formula & symmetry & method & result \\
\hline
Sc2HfRh9 & P4/mmm & DFT (r2SCAN) & interband ε2 (3 eV) 18; interband ε2 (5 eV) 10 \\
Hf4ZnAl & C2/m & DFT (r2SCAN) & interband ε2 (3 eV) 17; interband ε2 (5 eV) 7.9 \\
RhPdAuSn & F-43m & DFT (r2SCAN) & interband ε2 (3 eV) 10; interband ε2 (5 eV) 7.6 \\
CaPd & Pnma & DFT (r2SCAN) & interband ε2 (0.5 eV) 53; interband ε2 (0.75 eV) 53; interband ε2 (1 eV) 38; interband ε2 (1.25 eV) 28; interband ε2 (1.5 eV) 20; interband ε2 (2 eV) 11 \\
Sc6Ni2Pd & Immm & DFT (r2SCAN) & interband ε2 (3 eV) 11; interband ε2 (5 eV) 6.3 \\
TiTaN & P3m1 & DFT (r2SCAN) & interband ε2 (0.5 eV) 47; interband ε2 (0.75 eV) 46; interband ε2 (1 eV) 40; interband ε2 (1.25 eV) 30; interband ε2 (1.5 eV) 25; interband ε2 (2 eV) 21 \\
Zr8Mn & I4/mmm & DFT (r2SCAN) & interband ε2 (0.5 eV) 101; interband ε2 (0.75 eV) 55; interband ε2 (1 eV) 46; interband ε2 (1.25 eV) 35; interband ε2 (1.5 eV) 27; interband ε2 (2 eV) 19 \\
Zr8C2O & C2/m & DFT (r2SCAN) & interband ε2 (3 eV) 12; interband ε2 (5 eV) 8.6 \\